Computed values

Calculations on WS₂ (P6̄m2, no. 187) (-0.75% biaxial strain parallel to (0001)) with GFN1-xTB (tight binding) (remark: doubtful: it relaxed to a cell whose proportions differ from the given one's by over 8%) yield an electron effective mass of 0.83 mₑ.

With r²SCAN+rVV10, we obtain for AgBr₂Cl₅ (P1, no. 1) an electron effective mass of 0.93 mₑ.

Calculations on PbZnCd₂SSe₃ (Pm, no. 6) with DFT-PBEsol yield an electron effective mass of 0.37 mₑ.